Calculated properties

[SevenNet-l3i5 (machine-learned potential)] L12 In₃Y: lowest optical phonon at the zone centre (negative if imaginary) = 59.61 cm⁻¹
[HSE06] AlICl6 (space group P21): calculated band gap = 3.42 eV
[r2SCAN] CoGe (space group P-62m): net moment = 0.00 μB/atom
[r2SCAN] theta-tantalum nitride (space group #187): shear modulus = 258.1 GPa, Young's modulus = 625 GPa; vs experiment: TaN (hcp): Young's modulus = 575.6 GPa
[r2SCAN] AlB2-type titanium diboride: density of states within about 0.2 eV of the Fermi level = 0.122 states/eV per atom
[r2SCAN] barium cadmium chloride Ba₂CdCl₆ (space group #189): electronic permittivity = 3.53
[PBEsol+DMFT at 600 K] CoF₃He (space group #140), double counting: following, kelvin: 600: magnetic ions' share of the states at the poorer edge of the gap by DMFT, taken as 0 if there is no gap or a wide band sets it = 67 %
[LDA] gamma-InSe (space group R3m), sheet, 1 layer: cleavage energy = 0.17 J/m2
[PBEsol] BrKO₃ (space group #160), +1.2% biaxial strain in the (0001) plane: hole mass (harmonic mean over directions) = 1.718 m_e, energy relative to the unstrained cell = 0.478 meV/atom, mean in-plane stress, positive in tension = 0.536 GPa
[r2SCAN+rVV10] actinium gallium oxide AcGaO (space group #141): width of the clear window above the lowest plasmon = 0.02 eV, width of the hyperbolic range of photon energy = 1.20 eV, chroma C* = 15, lightness L* = 65, redness a* = -11, yellowness b* = 9
[r2SCAN with independent particles and HSE06's gap] GaF₃ (gallium fluoride) (space group #167), gap: HSE06, wavelength: 589, thickness: 500: electronic permittivity by independent particles = 2.12
[PBE] geikielite (magnesium titanate) (space group #148): energy of formation = -2.94 eV/atom; vs experiment: formation enthalpy = -1572.6 kJ/mol (trigonal, 298 K)
[PBE] silver tin selenide Ag₂Sn₂Se₃ (space group #8): energy of formation = -0.26 eV/atom
[r2SCAN+rVV10] InBi (space group I4/mmm): density = 9.07 g/cm³, cohesive energy = 2.53 eV/atom, states at Fermi level = 0.486 per eV per atom
[HSE06] KBe4P3 (space group P4/mmm): calculated band gap = 1.30 eV
[r2SCAN, of the electrons alone, at long wavelengths] Bi₂S₃ (bismuth sulfide) (space group #62): birefringence = 0.502, refractive index = 3.370